According to DFT-PBE, MnAl$_4$Sn (C222$_1$) has a conventional cell volume of 411.6 Å³, a number of atoms in the cell of 24 and a volume per atom of 17.15 Å³.

According to r²SCAN+U, ZnCo$_3$Fe$_8$O$_{16}$ (Pm) has a unit cell volume (28 atoms) of 298.2 Å³ and a volume per atom of 10.65 Å³.

According to vdW-DF3-opt2, HfMoSe4 (P-3m1, trigonal) has a unit-cell volume of 264.8 Å³ and a number of atoms in the cell of 12.

At the DFT-r2SCAN level, Ba$_3$Ag$_3$Ga$_8$ (Immm) shows a unit-cell volume of 641.5 Å³ and a number of formula units Z of 2.

At the WC level, IrCo$_3$Al$_4$ (P4/mmm) shows a unit cell volume (Z = 1) of 95.54 Å³.

At the rigid-ion Morse (force field) level, tetragonal SrSnO3 (I4/mcm) shows a cell volume (20 atoms) of 267.6 Å³.

According to rVV10, rubidium aluminate (RbAlO$_2$) (I$\bar{4}$2d) has a unit cell volume (16 atoms) of 252.1 Å³.

According to r²SCAN+rVV10, Na$_3$Mg$_2$PCl$_4$ (R$\bar{3}$m) has a unit cell volume (hexagonal axes) of 675.6 Å³ and a number of atoms in the cell of 30.

According to r²SCAN+U, Ac2Zn2O5 (Pnma) has a volume of the unit cell of 525.6 Å³ and a number of formula units Z of 4.

According to SevenNet-l3i5+D3(BJ) (machine-learned potential), SnZrS$_4$ (P$\bar{3}$m1) has a cell volume of 266.1 Å³ and a number of formula units Z of 2.

At the DFT-PBE level, YBeI (P$\bar{3}$m1) shows a conventional cell volume (Z = 2) of 171.1 Å³ and a volume per atom of 28.51 Å³.

According to PET-OMAD-S (machine-learned potential), In5AlN2Sb4 (P3m1) has a unit cell volume (12 atoms) of 317.0 Å³.

According to HSE06+D3, Cd$_3$ZnTe$_4$ (I$\bar{4}$2m) has a cell volume V of 509.6 Å³ and a number of formula units Z of 2.

According to MACE-MPA-0 (machine-learned potential), Ta$_2$Mo$_2$CN$_3$ (Pm) has a unit cell volume (Z = 1) of 85.07 Å³ and a volume per atom of 10.63 Å³.

At the rVV10 level, C$_2$H$_{12}$Ga$_2$N$_2$ (P2$_1$/c) shows a unit cell volume (36 atoms) of 340.6 Å³.

According to DFT-HSE06, Ag2CdSiS2Se2 (Fmm2) has a volume of the conventional unit cell of 773.4 Å³ and a number of formula units Z of 4.

At the PET-MAD-S 1.6 (machine-learned potential) level, Mg$_4$HfZrPb$_2$ (P4/mmm) shows a cell volume V of 177.8 Å³, a number of formula units Z of 1 and a volume per atom of 22.22 Å³.

According to PET-MAD-S 1.6 (machine-learned potential), CdMgW$_2$O$_8$ (P2) has a unit cell volume of 140.8 Å³, a number of atoms in the cell of 12 and a volume per atom of 11.73 Å³.

At the DFT-r2SCAN level, kilchoanite (tricalcium disilicate) shows a unit cell volume (Z = 8) of 1278 Å³.

According to DFT-PBEsol, Ru$_2$Pt (Immm) has a unit cell volume of 83.29 Å³ and a number of atoms in the cell of 6.

According to DFT-PBEsol, Cs$_2$CdS$_2$O$_6$ (R$\bar{3}$m) has a unit cell volume (hexagonal axes, 33 atoms) of 574.4 Å³.

According to DFT (LDA), Cs$_2$PdH$_2$ (I4/mmm) has a volume of the conventional unit cell of 235.3 Å³ and a number of atoms in the cell of 10.

According to DFT-r2SCAN, Sc2NiGa3 (Cm) has a cell volume (Z = 2) of 200.2 Å³ and a volume per atom of 16.68 Å³.

At the DFT-r2SCAN level, PaPdGa$_4$Sb (P4/mmm) shows a unit cell volume (7 atoms) of 137.0 Å³.